Calculated properties

compound  space group  functional  result
V2Pb  I4/mmm, tetragonal  vdW-DF-C09  V/N 16.5 Å³/atom
BaMoO4(001) (I41/a)/Si3Ge(110) (P-4m2) [diamond structure (100)]  -  r2SCAN+rVV10  shortest interatomic distance across the interface 1.67 Å; interface dipole -1.50 eV
Pb4SeS3  R-3m, rhombohedral  r2SCAN+rVV10  enthalpy of formation -0.67 eV/atom
WPt4Ag3  I4/mmm  EAM (force field)  bulk modulus K 169 GPa